First-principles data

Calculations on N on O's site in PrOBr (P4/nmm) with r2SCAN+rVV10 with HSE06 band edges yield a zero-phonon line for electron capture in charge state 0 of 3.64 eV, an average phonon energy ⟨ħω⟩ for electron trapping at a defect of charge 0 of 32 meV and an emission maximum assuming radiative electron capture by a center of charge 0 of 2.77 eV.

Calculations on Ge on B's site in Li3BO3 (P21/c) with r2SCAN with HSE06 band edges (remark: further charges may be stable) yield a zero-phonon line energy E_ZPL for capture of a hole by the defect with charge -1 of 4.02 eV, a d_FC (hole capture, initial charge state -1) of 1.45 eV, an average phonon energy for hole capture in charge state -1 of 73 meV, a lower bound on the Huang–Rhys factor S for hole capture in charge state -1 of 19.9 and a luminescence peak if a centre of charge -1 captures a hole radiatively of 2.56 eV.